At the hybrid DFT (HSE06) level, Na2Ca2(CO3)3 (Amm2) shows a total magnetic moment of 0.00 μB/formula unit.
According to DFT (LDA), hexagonal FeSe (remark: other calculations of this phase find no net moment) has a total magnetic moment of 2.11 μB/formula unit.